Simulation summary

r²SCAN+rVV10 predicts that calcium thiocyanate (Ca(SCN)2) [C2/c, monoclinic] has a density of 2.20 g/cm³, an energy above competing phases of 188 meV/atom and a cohesive energy of 5.30 eV/atom. r2SCAN meta-GGA gives UMn4P2 [P4_2/mnm, tetragonal] a density of 8.19 g/cm³, an energy above competing phases of -20 meV/atom, a cohesive energy of 4.24 eV/atom and a states at Fermi level of 0.70 per eV per atom. r²SCAN+rVV10 predicts that ScSn3F9 [R-3, rhombohedral] has a density of 4.35 g/cm³, an energy above competing phases of 13 meV/atom and a cohesive energy of 4.73 eV/atom. r²SCAN+U predicts that FeMoO3 [R3c, rhombohedral] has a density of 5.96 g/cm³ and an energy above competing phases of 26 meV/atom. r2SCAN meta-GGA gives NaIrPbH6 [P3m1, trigonal] a density of 6.71 g/cm³, an energy above competing phases of 48 meV/atom and a cohesive energy of 2.95 eV/atom. r2SCAN meta-GGA gives Eu2HgO4 [C2/m, monoclinic] a density of 7.25 g/cm³, an energy above competing phases of 50 meV/atom, a cohesive energy of 4.65 eV/atom and a states at Fermi level of 0.10 per eV per atom. r2SCAN meta-GGA gives CaBi2Al2O7 [R32, rhombohedral] a density of 5.54 g/cm³, an energy above competing phases of 80 meV/atom and a cohesive energy of 5.20 eV/atom. r2SCAN meta-GGA gives Y2TcO5 [C2/m, monoclinic] a density of 5.59 g/cm³, an energy above competing phases of -14 meV/atom and a cohesive energy of 6.70 eV/atom.